r2SCAN gives ZnHg₄SSe₄ [No. 44] a conventional cell volume (20 atoms) of 546.3 Å³ and a volume per atom of 27.32 Å³.
r2SCAN predicts that Li6Nb2O7 [P-1] has a cell volume (15 atoms) of 147.4 Å³.